monoclinic Al1 Bi1 Se1 (space group P21/m, #11), under uniaxial strain of -2.4% in the [010] direction by r2SCAN+D3(BJ) -> lowest optical phonon at the zone centre (negative if imaginary) 49.54 cm⁻¹
trigonal Ag1 H6 Ir1 K2 (space group P-3m1, #164) by PBEsol0+SOC -> lowest optical phonon at the zone centre (negative if imaginary) 17.22 cm⁻¹
tetragonal Cr1 Pd1 Ti2 (space group P4/mmm, #123) by DFT (r2SCAN) -> wavelength (dip in reflectance) 520 nm, reflectance (dip in reflectance) 51 %
tetragonal Be1 N1 Na1 (space group P4/nmm, #129) by hybrid DFT (HSE06) -> theoretical band gap 3.01 eV
Y2Sn2O5S2 (space group I4/mmm) by r2SCAN+rVV10 -> formation energy -2.36 eV/atom
orthorhombic Mn3 Ni6 Pd1 Pt2 (space group Pmm2, #25) by DFT-PBEsol -> volume 12.1 Å³/atom
tetragonal Cu2 In1 Sc2 (space group P4/mbm, #127), neutral missing scandium atom, Sc-rich conditions by DFT (r2SCAN) (remark: ends as Cu on Sc's site beside a vacancy of Cu) -> formation energy 2.71 eV
orthorhombic La5 O1 Sn3 (space group Fmmm, #69), chlorine replacing oxygen, on 1 of 4 sublattice sites by DFT (r2SCAN) -> density of states within about 0.4 eV of the Fermi level 0.826 states/eV per atom
cubic Ca1 F12 Mn3 Tl4 (space group Im-3m, #229) by r2SCAN+U -> electrons per atom (filled shells, Tl 6s) 1.9, band centre from the valence band top (filled shells, Tl 6s) -3.58 eV, electrons per atom (filled shells, Tl 6p) 0.4, band centre from the valence band top (filled shells, Tl 6p) -4.42 eV, electrons per atom (filled shells, Mn 3d) 5.1, band centre from the valence band top (filled shells, Mn 3d) -1.69 eV
cubic Fe4 Ga1 Ta1 (space group F-43m, #216) by DFT (r2SCAN) -> sizes of spin moments (with spin-orbit coupling, Ta) 0.76 μB, sizes of spin moments (with spin-orbit coupling, Fe) 2.30 μB, net spin moment (with spin-orbit coupling) 7.66 μB per formula unit
tetragonal Co1 Cu2 La2 Ni1 Si4 (space group P4mm, #99) by rMS-RPBEl -> theoretical band gap 0.00 eV
rhombohedral As2 Cu3 K1 Rb2 (space group R-3m, #166) by vdW-DF3-opt2 -> mean electron effective mass 0.42 m_e
Heusler Co2MnGa (space group Fm-3m), -2% biaxial strain in the (111) plane by DFT-PBEsol -> lowest optical phonon at the zone centre (negative if imaginary) 232.9 cm⁻¹
InSn4Bi (space group C2/m) by DFT (r2SCAN) -> shear modulus 7 GPa, Young's modulus 19 GPa
tetragonal Al1 Ni7 (space group I4/mmm, #139), -1.5% biaxial strain parallel to (100) by PBEsol+SOC -> density of states within about 0.2 eV of the Fermi level 1.300 states/eV per atom, largest spin moment on one atom 0.454 μB, largest orbital moment on one atom, in size 0.037 μB
Si1 Te3 Y1, neutral missing yttrium atom in a sheet, vs. pure elements, 40 atoms/cell by DFT-PBEsol (remark: doubtful) -> formation energy 6.30 eV